1. bismuth indium selenide Bi2In2Se5 in P-3m1, trigonal: r²SCAN+rVV10 B0 31 GPa